Cu8Ni2Co3 (space group R-3m), double counting: fixed, bands: pbesol, kelvin: 600 / PBEsol+DMFT at 600 K with a fixed double counting / smaller of the magnetic-ion shares of the valence and conduction band edge states in DMFT, taken as 0 when no gap exists or a wide band sets it 0.00 % / electronic heat capacity coefficient by DMFT 127 mJ/(mol K²)
Sn2CdBeP4 (space group I-4) / r2SCAN / frequency of the lowest Γ-point optical mode (negative values denote imaginary frequencies) 82.02 1/cm / linear CTE α_avg (300 K) 5.238 ×10⁻⁶ K⁻¹ / thermodynamic Grüneisen parameter γth at 300 K 0.709 / isobaric heat capacity at 300 K 173.84 J/(mol K) / absolute entropy at 298.15 K 218.48 J/(mol K)
Ga2YBa (space group P4/mmm) / r2SCAN / energy above the convex hull 94 meV per atom / E_coh 3.49 eV atom⁻¹ / DOS at the Fermi level 0.60 per eV per atom / Sommerfeld constant without mass enhancement 5.64 mJ/(mol K²) / mass density 5.47 g/cm3
SnMg2S3 (space group P-3m1) / PET-OMAD-S (machine-learned potential) / absolute entropy at 298.15 K 187.86 J/(mol K)
LaNi2BiSb (space group P4/nmm), (100) surface, 6.8 Å film / PBEsol+DMFT / linear specific heat coefficient γ 11.415 mJ/(mol K²)
Ti2AuZn2 (space group P4/mbm) / r2SCAN / energy above the convex hull 103 meV per atom / E_coh 3.41 eV atom⁻¹ / DOS at the Fermi level 0.61 per eV per atom / Sommerfeld constant without mass enhancement 7.20 mJ/(mol K²) / mass density 8.93 g/cm3 / energy of formation including the spin-orbit interaction -0.278 eV atom⁻¹
β-Pt3Nb, -1.2% (010) biaxial strain / PBEsol+DMFT / linear specific heat coefficient γ 4.216 mJ/(mol K²)
Ta4RuAu (space group P4/mmm) / PBEsol+DMFT / linear specific heat coefficient γ 15.912 mJ/(mol K²)
WTa2Se6 (space group C2/m) / r2SCAN+rVV10 / energy above the convex hull 61 meV per atom / E_coh 5.36 eV atom⁻¹ / DOS at the Fermi level 0.28 per eV per atom / Sommerfeld constant without mass enhancement 5.94 mJ/(mol K²) / mass density 8.55 g/cm3 / energy of formation including the spin-orbit interaction -0.763 eV atom⁻¹
Cu4Pd2Ca2P5 (space group I4/mmm) / r2SCAN / energy above the convex hull 23 meV per atom / E_coh 4.09 eV atom⁻¹ / DOS at the Fermi level 0.26 per eV per atom / Sommerfeld constant without mass enhancement 7.9 mJ/(mol K²) / mass density 5.80 g/cm3
ReNi5Al (space group P4/mmm) / PBEsol+DMFT / linear specific heat coefficient γ 22.736 mJ/(mol K²)
Ag3CoY4 (space group P4/mmm) / r2SCAN / energy above the convex hull 5 meV per atom / E_coh 3.99 eV atom⁻¹ / DOS at the Fermi level 0.66 per eV per atom / Sommerfeld constant without mass enhancement 12.48 mJ/(mol K²) / mass density 6.73 g/cm3
PtGe13Si17P (space group P1) / r2SCAN / energy above the convex hull 66 meV per atom / E_coh 4.34 eV atom⁻¹ / DOS at the Fermi level 0.15 per eV per atom / Sommerfeld constant without mass enhancement 11.2 mJ/(mol K²) / mass density 4.07 g/cm3 / energy of formation including the spin-orbit interaction 0.002 eV atom⁻¹
pseudobrookite TiFe2O5 / a learned potential, harmonic, on a structure that the potential relaxed and DFT didn't / first phononic band gap edge ratio from a machine-learned interatomic potential (upper/lower, 1 when there is no gap) 1 / zero-point energy from a machine-learned potential 70.1 meV per atom / MLIP vibrational entropy S_vib at 298 K 137.6 J/(mol K) [experimental value: standard entropy 156.48 J/(mol K) (pseudobrookite, 298 K)]
Al4NiCo3 (space group Im-3m) / PBEsol+DMFT / linear specific heat coefficient γ 24.560 mJ/(mol K²)
Sr2Ru2CP2 (space group C2/m) / PBEsol+DMFT / linear specific heat coefficient γ 10.486 mJ/(mol K²)
Zn3AuPtPdZr3 (space group P-6) / r2SCAN / energy above the convex hull 7 meV per atom / E_coh 4.55 eV atom⁻¹ / DOS at the Fermi level 0.65 per eV per atom / Sommerfeld constant without mass enhancement 13.77 mJ/(mol K²) / mass density 10.17 g/cm3 / energy of formation including the spin-orbit interaction -0.702 eV atom⁻¹
Zn2Mg3Y2 (space group C2/m) / r2SCAN / energy above the convex hull 57 meV per atom / E_coh 2.55 eV atom⁻¹ / DOS at the Fermi level 0.74 per eV per atom / Sommerfeld constant without mass enhancement 12.18 mJ/(mol K²) / mass density 3.92 g/cm3
CoMoP (space group Pnma) / PBEsol+DMFT / linear specific heat coefficient γ 3.765 mJ/(mol K²)
Mg3Pt3In2 (space group P63/mcm) / r2SCAN / energy above the convex hull 121 meV per atom / E_coh 4.00 eV atom⁻¹ / DOS at the Fermi level 0.35 per eV per atom / Sommerfeld constant without mass enhancement 6.56 mJ/(mol K²) / mass density 9.81 g/cm3 / energy of formation including the spin-orbit interaction -0.590 eV atom⁻¹
Na2HPO4·H2O (space group P-1) / r2SCAN / lattice vibrational entropy at 50 K 12 J/(mol K) / lattice vibrational entropy at 100 K 48 J/(mol K) / lattice vibrational entropy at 200 K 120 J/(mol K) / lattice vibrational entropy at 298 K 178 J/(mol K) / lattice vibrational entropy at 600 K 310 J/(mol K) / lattice vibrational entropy at 1000 K 426 J/(mol K)
CuCl3 (space group C2/m), uniaxially strained by -3.6% along [001] / PBEsol+DMFT / linear specific heat coefficient γ 13.644 mJ/(mol K²)
In5Ag2La4 (space group P2/m) / r2SCAN / energy above the convex hull 114 meV per atom / E_coh 3.54 eV atom⁻¹ / DOS at the Fermi level 0.79 per eV per atom / Sommerfeld constant without mass enhancement 20.6 mJ/(mol K²) / mass density 7.25 g/cm3
face-centered cubic Ru / r2SCAN / energy above the convex hull 124 meV per atom / E_coh 6.17 eV atom⁻¹ / DOS at the Fermi level 1.05 per eV per atom / Sommerfeld constant without mass enhancement 2.48 mJ/(mol K²) / mass density 12.38 g/cm3 [experimental value: Ru (A3, P63/mmc): Sommerfeld coefficient 2.8 mJ/(mol K²); Ru (P63/mmc): cohesive energy 650 kJ/mol (sublimation enthalpy); Ru (hexagonal, P63/mmc): density 12.1 g/cm³ (293 K)]